Simulation summary

r2SCAN+rVV10 gives an orthorhombic NiSi(111)/tetragonal CsAuCl3(112) stack (remark: this method failed a lab check: work of separation) a work of separation (WoS) of 1.68 J/m^2. r2SCAN+rVV10 predicts that a tetragonal AlInAs2(112) [zincblende (110)]/tetragonal ZnSnP2(110) stack, lattice match 4 has an interfacial separation energy per unit area of 1.76 J/m^2, a closest approach of atoms across the junction of 2.36 Å and an interface dipole Δ of -0.17 eV. r2SCAN+rVV10 gives a tetragonal HfO2(101)/cubic ZrO2(111) stack a work of separation (WoS) of 2.88 J/m^2, a d_min (film–substrate) of 2.07 Å and an interface dipole Δ of 0.13 eV. r2SCAN+rVV10 predicts that a 4H-CdBr2(0001) [4H polytype]/rhombohedral KHoS2(0001) stack has a work of separation (WoS) of 0.221 J/m^2, a d_min (film–substrate) of 3.46 Å and an interface dipole Δ of 1.88 eV. r2SCAN+rVV10 gives a monoclinic Nb2O5(100)/cubic CoAl2O4(111) stack a work of separation (WoS) of 1.58 J/m^2, a d_min (film–substrate) of 1.82 Å and an interface dipole Δ of -1.03 eV. r2SCAN+rVV10 predicts that P21/c TlAsS2(001) on F-43m AlAs(110) has a work of separation (WoS) of 0.34 J/m^2, a d_min (film–substrate) of 2.33 Å and an interface dipole Δ of -0.84 eV. r2SCAN+rVV10 gives C2/m As2Te3(100) on P63mc ZnO(10-10) a work of separation (WoS) of 0.372 J/m^2, a d_min (film–substrate) of 2.74 Å and an interface dipole Δ of -0.653 eV. r2SCAN+rVV10 predicts that a B2 PrMg(110)/orthorhombic KNbO3(010) stack (remark: this method failed a lab check: work of separation) has a work of separation (WoS) of 2.33 J/m^2. r2SCAN+rVV10 gives Sb(0001) on Li-ended LiAlO2(101) (γ-LiAlO2 structure) (remark: this method failed a lab check: a work of adhesion's change between two substrates) an interfacial cleavage energy of 0.230 J/m^2, a W_ad (capped at 2γ_metal) of 0.233 J/m^2 and a wetting angle θ of 103 °. r2SCAN+rVV10 gives Pnma Co2Si(001) on I4/mmm Gd2BiO2(101) a work of separation (WoS) of 1.75 J/m^2, a d_min (film–substrate) of 1.78 Å and a work function difference (Co2Si minus Gd2BiO2) of 1.11 eV. r2SCAN+rVV10 predicts that a bcc Nb(110)/bcc K(110) stack has a work of separation (WoS) of 1.02 J/m^2, a d_min (film–substrate) of 3.36 Å and a work function difference (Nb minus K) of 2.32 eV. r2SCAN+rVV10 gives Fm-3m HfN(100) on Pm-3m VIr3(110) a work of separation (WoS) of 3.70 J/m^2, a d_min (film–substrate) of 2.30 Å and a work function difference (HfN minus VIr3) of -2.55 eV.